DFT results

Compound	Symmetry	Functional	Smallest direct bandgap in single-shot GW (G₀W₀) with spin–orbit effects [eV]	Theoretical energy of the minimum direct gap above E$_g$ in G₀W₀ with SO coupling [eV]
Ruddlesden–Popper Li$_2$SrTa$_2$O$_7$	I4/mmm, no. 139	G0W0@r²SCAN (with r²SCAN's spin-orbit coupling added)	4.72	0.48
AlSi$_2$C$_2$N	P3m1, no. 156	G0W0@r²SCAN	4.46	1.58
UO$_3$ (uranium trioxide)	Pnma, no. 62	G0W0@r²SCAN (with r²SCAN's spin-orbit coupling added)	3.45	0.00
Ga6SbIO14F2	C2/m	G0W0@r²SCAN (with r²SCAN's spin-orbit coupling added)	2.69	0.00